Calculated properties

With DFT (PBEsol), we obtain for TaNb₂WO₆ in R3 an atomic volume of 11.1 Å³/atom.
With HSE06 hybrid DFT, we obtain for the (10-11) surface plane of SrCa₂P₂ in P-3m1 (terminated by Ca over P, from the bulk band edges) a surface ionisation energy of 3.57 eV.
With r2SCAN meta-GGA, we obtain for non-crystalline In₀.₉₁W₀.₀₉O₁.₆₃₅ (remark: a learned potential made the glass) a static k value of 17.464.
Calculations on Na14Mn2O9 in P-3 with r2SCAN+U (remark: without LO-TO splitting) yield a maximum zone-center phonon frequency (no LO-TO splitting) of 494 cm-1.
With r2SCAN meta-GGA, we obtain for Hf₄MnCu in P4/mmm a logarithmic volume derivative of the magnetic moment of 0.62 and a B of 108 GPa.
Calculations on As substituting for Se (site 2 of 2) in MgZnSe2 in Pmc21 (1 in 16) with r2SCAN meta-GGA yield a substitutional energy of 2.60 eV.
With r2SCAN+rVV10 shifted to the HSE06 gap, we obtain for C22H26Br2CuN2O4 in P-1 a n_∞ of 1.77, an electronic dielectric constant of 3.13, a refractive index at 589 nm of 1.81, a birefringence in the long-wavelength limit of 0.402, a refractive-index anisotropy at 589 nm of 0.460 and a constringence of 23.
Calculations on HfZr₂NiPd₃As₄ in Pm with r2SCAN meta-GGA yield a second-order elastic constant C44 of 59.4 GPa, a second-order elastic constant C55 of 51.3 GPa, a second-order elastic constant C66 of 75.5 GPa, a second-order elastic constant C15 of -0.2 GPa, a second-order elastic constant C25 of -1.8 GPa and a second-order elastic constant C35 of -7.4 GPa.
Calculations on Sr2MnRhO6 in I4/m with r2SCAN+U yield a Sr 4d contribution to N(E_F) in states per eV per Sr atom of 0.043, a Mn 3d contribution to N(E_F) in states per eV per Mn atom of 0.22, a Rh 4d contribution to N(E_F) in states per eV per Rh atom of 1.71 and an O 2p contribution to N(E_F) in states per eV per O atom of 0.28.
Calculations on non-crystalline HfO₂-doped In₂O₃ (23 mol% HfO₂) with r2SCAN meta-GGA (remark: a learned potential made the glass) yield a static k value of 16.955.
With r2SCAN meta-GGA, we obtain for SrAg₂SiS₄ in I222 a Fröhlich α (electrons) of 1.25, an E_b (electron polaron) of 31 meV, an electron polaron mass of 0.36 m_0, a Fröhlich α (holes) of 1.52, an E_bind of the hole polaron of 38 meV and a hole polaron effective mass of 0.57 m_0.
Calculations on Va_Te in PtTeSe₄ in C2/m (optimal growth conditions for forming the defect) with r2SCAN+rVV10 with HSE06 band edges (remark: further charges may be stable) yield a formation energy with the Fermi level at midgap of 1.08 eV.
Calculations on Cs2CuTaSe4 in P2/c with r2SCAN+rVV10 yield an elongation of the equilibrium morphology of 2.36, a flatness of the Wulff polyhedron of 1.24, a Wulff area ratio A_{hkl}/A_total for the dominant form of 32 %, a weighted surface energy of the Wulff shape of 0.27 J/m², a formation energy E_f of 5 nm NPs of -1.076 eV per atom and a Wulff shape sphericity Ψ of 0.82.
With r2SCAN meta-GGA, we obtain for NbZn in P4/mmm a heat of formation of -0.12 eV per atom.
With r2SCAN meta-GGA, we obtain for Nb_Cr in VCrFe₂ in F-43m (1 out of 8) (remark: doubtful) an electronic DOS in a window of about ±0.4 eV centered on the Fermi energy of 0.885 states/eV per atom, a spin polarization around the Fermi energy of 43.04 %, a net spin magnetic moment per cell of 26.9 μ_B and a largest atomic spin magnetic moment of 2.234 μ_B.
Calculations on LaRuIrAsP in C222₁ with HSE06 hybrid DFT yield an electronic DOS in a window of about ±0.4 eV centered on the Fermi energy of 0.339 states/eV per atom.
Calculations on Pd₃CuGa₂ in P4/mmm with DFT (PBEsol) yield a heat of formation of -0.50 eV per atom.
With r2SCAN+rVV10 with HSE06 band edges, we obtain for the SiO₂ (100) [P4₁2₁2]/BAs (110) [F-43m] interface a valence band offset ΔE_v (positive if lower in the substrate) of -4.22 eV and a conduction band offset ΔE_c (positive if lower in the substrate) of 1.58 eV.
With r2SCAN and r2SCAN+rVV10, we obtain for NH₄BAsO₄F in Cc a maximum polar LO phonon wavenumber of 3496 cm-1.
With r2SCAN meta-GGA, we obtain for HfAu₆Zn in C2/m a shortest Au–Zn bond length of 2.75 angstrom, a first-neighbor distance r(Au–Au) of 2.84 angstrom and a shortest Hf–Au bond length of 2.85 angstrom.
With r2SCAN meta-GGA, we obtain for Y₆IrBi₂ in P-62m a Weiss temperature θ_W of 347 K.
With r2SCAN+rVV10, we obtain for Tl₂PbGeBr₆ in P2₁/c a Tl 6s PDOS per atom integrated over occupied states of 2.0, a normalized first moment of the occupied Tl 6s projected density of states about the VBM of -4.24 eV, a Tl 6p PDOS per atom integrated over occupied states of 0.8, a Pb 6s PDOS per atom integrated over occupied states of 2.0, a normalized first moment of the occupied Pb 6s projected density of states about the VBM of -7.37 eV and a Pb 6p PDOS per atom integrated over occupied states of 1.4.
With HSE06 hybrid DFT, we obtain for CsRbV₂N₄ in F-43m ([110] axis strained uniaxially by -2%) a minimum optical phonon frequency ω_min at the Γ point (imaginary modes negative) of 59.29 cm-1.
With r2SCAN meta-GGA, we obtain for double perovskite Ca₂LaNbO₆ ([001] axis strained uniaxially by -0.5%) a calculated minimum direct band gap of 4.006 eV.